- CoReS4 (Cmmm, No. 65): LDA volume of the conventional unit cell 191.6 Å³, number of atoms in the cell 12
- In2MnFeO6 (R3, No. 146): PET-OMat-S (machine-learned potential) (remark: not the ground state) volume of the conventional unit cell (hexagonal axes) 353.8 Å³, number of formula units Z 3
- Hf2P3I3 (Pm, No. 6): PBE+D3(BJ) volume of the conventional unit cell (Z = 1) 199.1 Å³, volume per atom 24.89 Å³
- CFTS (Cu2FeSnS4) (Fmm2, No. 42): WC volume of the conventional unit cell 622.6 Å³, number of formula units Z 4